Calculated properties

r2SCAN+rVV10 run on Cl1 Cu1 La1 P1 in R-3m finished: quadrupole coupling size (Cu) = 6.41 MHz, highest NQR line (Cu) = 3.21 MHz, field gradient Vzz (P) = -0.071 ×10²¹ V/m², field gradient's asymmetry (P) = 0.00, field gradient Vzz (Cl) = -0.63 ×10²¹ V/m², field gradient's asymmetry (Cl) = 0.00
r2SCAN+U+rVV10 run on cesium zinc iron chloride (CsZnFe₂Cl₈) in C2/m finished: quadrupole coupling size (Zn) = 5.26 MHz, highest NQR line (Zn) = 1.53 MHz, field gradient Vzz (Fe) = 10.4 ×10²¹ V/m², field gradient's asymmetry (Fe) = 0.35
r²SCAN run on Co2In2Ga in Immm finished: quadrupole coupling size (In) = 156 MHz, highest NQR line (In) = 25.4 MHz, field gradient Vzz (Ga) = 15.1 ×10²¹ V/m², field gradient's asymmetry (Ga) = 0.82, quadrupole coupling size (Ga) = 62.5 MHz, highest NQR line (Ga) = 34.5 MHz
r²SCAN run on sodium barium oxide (Na₆BaO₄) in P4₂/nmc finished: quadrupole coupling size (O) = 1.88 MHz, highest NQR line (O) = 0.548 MHz
r2SCAN+U run on Ca3 O12 Si3 Ti2 in Ia-3d finished: quadrupole coupling size (O) = 3.45 MHz, highest NQR line (O) = 1.01 MHz
r²SCAN run on Ta₂VW₅ intermetallic in I4/mmm finished: quadrupole coupling size (V) = 0.733 MHz, highest NQR line (V) = 0.157 MHz
r²SCAN run on Mg2HfTiRh4 in P4/mmm finished: quadrupole coupling size (Ti) = 0.705 MHz, highest NQR line (Ti) = 0.151 MHz, field gradient Vzz (Rh) = -0.60 ×10²¹ V/m², field gradient's asymmetry (Rh) = 0.35
r²SCAN run on SrCa₂Au₄ intermetallic in Immm finished: quadrupole coupling size (Ca) = 0.575 MHz, highest NQR line (Ca) = 0.117 MHz
r2SCAN+rVV10 run on C₅H₈F₄N₂O in C2/c finished: quadrupole coupling size (N) = 9.56 MHz, highest NQR line (N) = 8.05 MHz
r²SCAN run on MgHf₂Ga₉ intermetallic in P4/mmm finished: quadrupole coupling size (Hf) = 48.2 MHz, highest NQR line (Hf) = 10.3 MHz
r2SCAN+rVV10 run on manganese ruthenium antimonide (MnRuSb₆) in C2/m finished: quadrupole coupling size (Ru) = 14.2 MHz, highest NQR line (Ru) = 3.90 MHz
r²SCAN run on magnesium manganese sulfide (Mg₃MnS₄) in P-43m finished: quadrupole coupling size (Mn) = 0.088 MHz, highest NQR line (Mn) = 0.026 MHz, field gradient Vzz (S) = 1.18 ×10²¹ V/m², field gradient's asymmetry (S) = 0.00, quadrupole coupling size (S) = 1.98 MHz, highest NQR line (S) = 0.992 MHz
r²SCAN run on K2Hf3OF12 in R-3m finished: quadrupole coupling size (O) = 0.091 MHz, highest NQR line (O) = 0.027 MHz
r2SCAN+rVV10 run on Br1 F1 I1 La1 in R3m finished: quadrupole coupling size (I) = 118 MHz, highest NQR line (I) = 35.4 MHz, field gradient Vzz (Br) = 2.35 ×10²¹ V/m², field gradient's asymmetry (Br) = 0.00, quadrupole coupling size (Br) = 17.5 MHz, highest NQR line (Br) = 8.77 MHz
r²SCAN run on scandium nickel germanide (Sc₃Ni₆Ge₂) in Im-3m finished: quadrupole coupling size (Ni) = 10.5 MHz, highest NQR line (Ni) = 5.37 MHz, field gradient Vzz (Ge) = 2.00 ×10²¹ V/m², field gradient's asymmetry (Ge) = 0.00, quadrupole coupling size (Ge) = 9.48 MHz, highest NQR line (Ge) = 1.58 MHz
r²SCAN run on hafnium niobium silicide (HfNb₂Si) in Cmcm finished: quadrupole coupling size (Nb) = 35.1 MHz, highest NQR line (Nb) = 5.64 MHz, field gradient Vzz (Si) = -1.01 ×10²¹ V/m², field gradient's asymmetry (Si) = 0.50